Calculations on CuTa<sub>2</sub> (space group Fmmm, #69) with r2SCAN yield a volume of 16.0 Å³/atom. With LDA, we obtain for the (100) Ga<sub>3</sub>ZnCa surface (space group I4mm, #107) (8.3 Å thick film) (remark: doubtful: it includes the strain energy of another functional's geometry) a γ<sub>surf</sub> of 1.07 J m⁻². Calculations on In<sub>2</sub>CuPSe<sub>2</sub> (space group I-4m2, #119) with r2SCAN+rVV10 yield a bulk modulus of 67 GPa. With r2SCAN+rVV10, we obtain for GeBi2Te4 on ZnPS3 an interface binding energy of 13.44 meV/Å² and an interface dipole potential step of 0.045 eV. With r2SCAN, we obtain for thortveitite-type manganese pyroarsenate (remark: not the ground state) a lowest q = 0 optical phonon frequency ν<sub>opt</sub> (minus sign if imaginary) of -66.62 cm^-1. With HSE06, we obtain for W<sub>2</sub>Zn<sub>2</sub>Ag<sub>2</sub>O<sub>9</sub> (space group P-3c1, #165) a calculated smallest direct gap of 3.41 eV, a calculated E<sub>g</sub> (with SOC) of 3.34 eV, a ρ<sub>calc</sub> of 7.55 g/cm3 and a formation energy with respect to competing phases of 40 meV atom⁻¹. Calculations on Zr<sub>5</sub>C<sub>4</sub>N (space group R-3m, #166) with r2SCAN yield a ħω_p,a of 4.3 eV and a plasma frequency ω<sub>p</sub> along c of 3.0 eV. With r2SCAN, we obtain for Fe6Ge2C (space group P4/mmm) an ε<sub>2</sub>^inter(3 eV) of 15 and an ε<sub>2</sub>^inter(5 eV) of 9.9. With r2SCAN with HSE06 band edges, we obtain for a F substitutional on O in Li<sub>3</sub>NaSiO<sub>4</sub> (space group I4<sub>1</sub>/a, #88) (Wyckoff site 16f, x = 0.05, y = 0.42, z = 0.7, optimal growth conditions for forming this defect) a defect formation enthalpy with the Fermi energy at midgap of 0.40 eV. Calculations on GaAuV<sub>4</sub>N<sub>2</sub> (space group P-6m2, #187) with r2SCAN yield an absorption cross section per unit volume of a small sphere in water from 400 to 700 nm of 14 μm²/μm³ and an absorption cross section per unit volume of a small sphere in water from 700 to 1350 nm of 4.5 μm²/μm³. With r2SCAN+rVV10, we obtain for Pu<sub>2</sub>RbCs<sub>3</sub>Br<sub>9</sub> (space group C2/m, #12) a volume of 41.4 Å³/atom. With r2SCAN+rVV10, we obtain for monoclinic As<sub>2</sub>Te<sub>3</sub>(100) deposited on rhombohedral RbTmS<sub>2</sub>(0001) a work of separation of 0.23 J m⁻², a shortest interatomic distance across the interface of 3.62 Å and an interfacial dipole energy of 2.43 eV. With HSE12, we obtain for AuPt<sub>5</sub> (space group P4/mmm, #123) (biaxially strained by -2.4% in the (001) plane) a DOS near E<sub>F</sub> (about ±0.2 eV) of 0.849 states/eV per atom and an average of the two in-plane principal stresses (tension taken as positive) of -4.365 GPa. Calculations on the (101) surface of BaMgZn2Al (space group I-4m2) (ending in half a plane of Ba over Mg) with r2SCAN yield a workfunction of 2.39 eV. Calculations on Al<sub>2</sub>ZnGeN<sub>4</sub> (space group I-42m, #121) with r2SCAN+rVV10 yield a volume of 10.8 Å³/atom. With r2SCAN+rVV10 shifted to the HSE06 gap, we obtain for C<sub>7</sub>H<sub>10</sub>N<sub>2</sub>O<sub>2</sub> (space group P-1, #2) a static refractive index n(0) of 1.71, an optical dielectric constant of 2.92, a RI at 589 nm of 1.75, a long-wavelength refractive-index anisotropy of 0.379, an optical birefringence at 589 nm of 0.430 and a V<sub>d</sub> of 27. With HSE06, we obtain for a complex of an O substitutional on S and an O substitutional on S in 2H-molybdenum disulphide (space group P6<sub>3</sub>/mmc, #194) a total magnetization for charge state q = 0 of 0 Bohr magnetons. Calculations on CuPdBa<sub>2</sub> (space group P2<sub>1</sub>/m, #11) with r2SCAN yield an ε<sub>2</sub>^inter(0.5 eV) of 13, an ε<sub>2</sub>^inter(0.75 eV) of 12, an ε<sub>2</sub>^inter(1 eV) of 16, an ε<sub>2</sub>^inter(1.25 eV) of 17, an ε<sub>2</sub>^inter(1.5 eV) of 15 and an ε<sub>2</sub>^inter(2 eV) of 11. With r2SCAN, we obtain for GaPd<sub>2</sub>Zr<sub>2</sub>Sb (space group I-42d, #122) a centre of the most intense infrared absorption band of 195 cm^-1, an intensity of the strongest IR band of 353 km/mol, a sum of IR intensities of 1134 km/mol and an ω<sub>LO</sub>,max of 230 cm^-1. With WC, we obtain for the (11-20) In<sub>4</sub>Ni<sub>2</sub>Mg surface (space group R-3m, #166) (10.7 Å thick film) (remark: doubtful: it includes the strain energy of another functional's geometry) a γ<sub>surf</sub> of 1.05 J m⁻². Calculations on In<sub>2</sub>Ag<sub>3</sub>La (space group Cmmm, #65) with r2SCAN yield a G-modulus of 34.5 GPa, a Young's modulus of 90.1 GPa, a negative ratio of transverse to axial strain of 0.31, a ρ<sub>calc</sub> of 8.45 g/cm3, a bulk modulus under hydrostatic loading of 77.0 GPa and a universal anisotropic index of 0.11. With r2SCAN, we obtain for RhZr<sub>4</sub> (space group Cc, #9) a Re(ε) at 633 nm of -6.6 and an absorptive part ε<sub>2</sub> of the complex permittivity for 633 nm light of 27. With r2SCAN, we obtain for RbBrI<sub>6</sub> (space group R-3m, #166) a hole effective mass (harmonic mean over directions) of 1.552 m₀. With r2SCAN, we obtain for the 193Ir nuclear gamma resonance (NGR) spectrum of Zn<sub>3</sub>Ir<sub>2</sub>Ca (space group P6/mmm, #191) an Ir Mössbauer shift δ (w.r.t. Ir metal) of -0.05 mm/s.